{"compound": "AgAlTe₂(110) (I4̄2d) grown on BiOF(001) (P4/nmm)", "method": "r²SCAN+rVV10 with HSE06 band edges", "ΔE_v (AgAlTe₂ relative to BiOF) [eV]": 3.08}
{"compound": "HgAl2Cl8", "space_group": "C2/c", "method": "r²SCAN+rVV10", "E(VB) − E(VB−1) [eV]": 0.00}
{"compound": "Pd3Au2Sn2", "space_group": "R-3m", "method": "r2SCAN meta-GGA", "reflectivity (450 nm) [%]": 52, "reflectivity (550 nm) [%]": 56, "reflectivity (633 nm) [%]": 54, "reflectivity (650 nm) [%]": 55}
{"compound": "SrY₄Rh₅(110) slab", "space_group": "P4/mmm", "system": "9.6 Å thick", "method": "GGA-PBEsol", "specific surface energy [J m-2]": 1.29}
{"compound": "manganocolumbite (manganese(II) niobate)", "system": "T = 300 K", "method": "r²SCAN+U", "a-axis lattice thermal conductivity of a single 100 nm grain [W/m·K]": 3.0, "b-axis lattice thermal conductivity of a single 100 nm grain [W/m·K]": 3.3, "κ_L along c in a single 100 nm grain [W/m·K]": 5.4}
{"compound": "ZrCuGe₂", "space_group": "P4/nmm", "method": "r2SCAN meta-GGA", "thermal pressure slope ∂P_th/∂T along a at 300 K [MPa/K]": 4.5, "∂P_b/∂T at constant strain at 300 K [MPa/K]": 4.5, "thermal pressure coefficient along the c axis at 300 K [MPa/K]": 3.5}
{"compound": "C₇H₇LiO₄", "space_group": "P2₁/c", "method": "r²SCAN+rVV10", "C46 [GPa]": 3.4}
{"compound": "Cs₄Ca₂Te₃S", "space_group": "Cm", "system": "under +1.5% shear between [001] and [010]", "method": "r2SCAN meta-GGA", "remark": "without LO-TO splitting", "highest Γ-point phonon frequency [cm-1]": 278}
{"compound": "KMnH₂BP₂O₉", "space_group": "P2₁/c", "method": "r²SCAN+U", "Pugh's ductility index (B/G)": 2.17, "compressional wave velocity [km/s]": 5.53, "shear wave velocity [km/s]": 2.95, "mean sound velocity v_m [km/s]": 3.30, "T_D [K]": 434, "theoretical minimum κ_L [W/m·K]": 1.2}
{"compound": "NaAgPbCdCl₆", "space_group": "R3", "method": "GGA-PBEsol", "⟨ε_∞⟩": 3.944, "direction-averaged n(0)": 1.986, "birefringence Δn (n_e − n_o)": -0.006}
{"compound": "Rh2O3(II)-type aluminum(III) oxide", "method": "r2SCAN meta-GGA", "highest LO frequency of the IR-active modes [cm-1]": 901}
{"compound": "GaAl₃AsBi₃", "space_group": "P3m1", "method": "GGA-PBEsol", "electronic density of states near the Fermi level (within about 0.2 eV) [states/eV per atom]": 0.078, "G_H [GPa]": 22.77, "VRH-averaged elastic modulus E [GPa]": 58.77, "elastic stiffness constant C11 [GPa]": 77.79, "elastic stiffness constant C12 [GPa]": 34.88, "elastic stiffness constant C13 [GPa]": 24.03}
{"compound": "monoclinic gallium sesquioxide", "system": "carbon–sulfur complex (C_{O}–S_{O})", "method": "PBE0", "binding energy (positive = bound) for (C_{O}-S_{O}) (q = 0) formed from C_{O} (q = 0) + S_{O} (q = 0) [eV]": 1.29}
{"compound": "Rb₂Cu₂ThTe₄", "space_group": "C2/m", "method": "r²SCAN+rVV10", "B_0 [GPa]": 32}
{"compound": "ScIrPdSn", "space_group": "F-43m", "system": "119Sn Mössbauer spectrum", "method": "r2SCAN meta-GGA", "δ(Sn) relative to CaSnO₃ or SnO₂ [mm/s]": 1.30, "Mössbauer quadrupole splitting of tin [mm/s]": 0.00}
{"compound": "selenium disulphide (SeS₂)", "space_group": "C2", "method": "r²SCAN + SOC", "r²SCAN bandgap including SOC [eV]": 1.42}
{"compound": "GaRhO₃", "space_group": "R3̄", "method": "r2SCAN meta-GGA", "dimensionless Fröhlich coupling strength for electrons": 1.03, "conduction-band polaron binding energy [meV]": 69, "polaronic electron mass [m0]": 1.1, "average ħω_LO [meV]": 66}
{"compound": "YbAuIn", "space_group": "P6̄2m", "method": "r2SCAN meta-GGA", "5s-projected electron count per In site in the occupied bands": 1.1, "occupied In 5s band center relative to the Fermi level [eV]": -5.83, "5p-projected electron count per In site in the occupied bands": 2.2, "occupied In 5p band center relative to the Fermi level [eV]": -2.76}
{"compound": "KPd₂H", "space_group": "Fd3̄m", "method": "MACE-MPA-0 (machine-learned potential)", "lowest optical phonon frequency at Γ (imaginary shown as negative) [cm-1]": 61.36}
{"compound": "BaMo(PO4)2", "space_group": "P-1", "method": "r²SCAN+U", "shortest P–O bond length [Å]": 1.51, "shortest Mo–O bond length [Å]": 1.97, "shortest Ba–O bond length [Å]": 2.79}
{"compound": "K2TiSi6O15", "space_group": "P-1", "method": "r2SCAN meta-GGA", "C11 [GPa]": 111, "C12 [GPa]": 65.8, "C13 [GPa]": 31.0, "C22 [GPa]": 155, "C23 [GPa]": 46.6, "C33 [GPa]": 133}
{"compound": "CdZnTe2", "space_group": "R3m", "system": "at 300 K", "method": "r²SCAN+rVV10", "frequency at 50% cumulative lattice thermal conductivity for 100 nm grains [cm-1]": 41, "frequency at 90% cumulative lattice thermal conductivity for 100 nm grains [cm-1]": 91}
{"compound": "Tl2TcBr2Cl4", "space_group": "I4/mmm", "method": "r²SCAN+rVV10", "magnitude of the Tc spin magnetic moment with spin-orbit coupling [μ_B]": 2.02}
{"compound": "SrPtSi₂", "space_group": "Cmcm", "method": "r2SCAN meta-GGA", "resistivity × MFP, worst axis [×10⁻¹⁶ Ω m²]": 41.4}